DFT results

Crystal & Functional & Total spin moment per formula unit [μB] \\
\hline
L12 TiPt$_{3}$ & r2SCAN meta-GGA & 0.00 \\